OFR2 gives Ca₂H₂O₂ClBr (#156) a hole mass (harmonic mean over directions) of 1.100 m_e.

GGA-PBEsol predicts that PbMoO4 (I41/amd) (on the lattice of BaMoO4) has a hole mass (harmonic mean over directions) of 0.808 m_e.

r2SCAN+D3(BJ) predicts that alpha-elemental nitrogen (#205) (at a pressure of 2 GPa) (remark: doubtful: two programs disagree under rev-vdW-DF2) has a hole mass (harmonic mean over directions) of 7.025 m_e.

r2SCAN+D3(BJ)-ATM predicts that CsTaOCl₄ (#5) (remark: doubtful) has a hole mass (harmonic mean over directions) of 1.863 m_e.

GGA-PBEsol gives CsBiTe2 (R3m) (remark: doubtful) a hole mass (harmonic mean over directions) of 1.533 m_e.

OFR2 gives BaSrLaRuO6 (F-43m) (remark: not the ground state; doubtful) a hole mass (harmonic mean over directions) of 1.850 m_e.

PBEsol+D3(BJ) predicts that La2GeBr2 (P-3m1) (remark: doubtful) has a hole mass (harmonic mean over directions) of 0.838 m_e.

r2SCAN-L predicts that CdLuNO (#51) has a hole mass (harmonic mean over directions) of 0.740 m_e.

vdW-DF2 gives MgAcSiBr (R-3m) a hole mass (harmonic mean over directions) of 0.635 m_e.

DFT-LDA predicts that C₅H₅NSe₃ (#2) has a hole mass (harmonic mean over directions) of 2.401 m_e.

r²SCAN predicts that SrCaSnGeSe₄ (#1) (remark: doubtful) has a hole mass (harmonic mean over directions) of 0.549 m_e.

GGA-PBEsol predicts that barium strontium magnesium arsenide (BaSrMgAs₂) (#36) has a hole mass (harmonic mean over directions) of 0.332 m_e, a shear modulus (Hill average) of 25.03 GPa, a Young's modulus (Hill average) of 62.15 GPa, a Poisson's ratio (Hill average) of 0.241 and a longitudinal speed of sound in a polycrystal of 4.050 km/s.

r2SCAN+rVV10 gives Pb4H8N2S2 (C2/c) a hole mass (harmonic mean over directions) of 0.638 m_e, a shear modulus (Hill average) of 6.09 GPa, a Young's modulus (Hill average) of 16.02 GPa and a Poisson's ratio (Hill average) of 0.314.

GGA-PBEsol predicts that Pb₄ZnSe₄Te (#8) (at the lattice parameters of Pb₄SnSe₄Te) has a hole mass (harmonic mean over directions) of 0.273 m_e.

r²SCAN gives MgNb2O6 (P-31m) (remark: doubtful) a hole mass (harmonic mean over directions) of 1.403 m_e.

MGGAC gives Cs₂NaRhI₄Br₂ (#12) (remark: doubtful) a hole mass (harmonic mean over directions) of 1.405 m_e.